{"formula": "Sr2La2CuMnO8", "sg": "C2/m", "xc": "r2SCAN+U", "electron density-of-states effective mass [m_e]": 1.7, "effective density of states in the conduction band at 300 K [cm⁻³]": 5.4e+19, "ΔE to next CB (same spin) [eV]": 0.16, "valence-band hole effective mass [m_e]": 1.5, "hole density-of-states effective mass [m_e]": 3.0, "effective density of states for holes at T = 300 K [cm⁻³]": 1.3e+20}
{"formula": "Li2USn3Se6 (lithium uranium tin selenide)", "sg": "C2/m", "xc": "r2SCAN+rVV10", "electron density-of-states effective mass [m_e]": 11, "effective density of states in the conduction band at 300 K [cm⁻³]": 8.8e+20, "ΔE to next CB (same spin) [eV]": 0.00, "valence-band hole effective mass [m_e]": 0.46, "hole density-of-states effective mass [m_e]": 0.45, "effective density of states for holes at T = 300 K [cm⁻³]": 7.7e+18}